Simulation summary

| Compound | Space group | Case | Functional | Remark | ω_max(Γ) [cm-1] |
|---|---|---|---|---|---|
| LaAcBe2O5 | Cc | - | r2SCAN meta-GGA | without LO-TO splitting | 857 |
| NiGa | Cmcm | on the lattice of NbGa | MACE-MPA-0 (machine-learned potential) | without LO-TO splitting | 180 |
| CsRb2MgCl5 | Immm | on the lattice of CsRb2MgBr5 | r2SCAN meta-GGA | without LO-TO splitting | 233 |
| CrFePt2 | I-4m2 | - | r2SCAN meta-GGA | without LO-TO splitting | 218 |